Calculated properties

Calculations on lithium rhenate(VII) (space group F-43m) with PBE yield a cell volume V (Z = 4) of 619.9 Å³.
Calculations on silver indium ditelluride (space group I-42d) with r2SCAN+D3(BJ)-ATM yield a volume of the unit cell (Z = 4) of 537.6 Å³.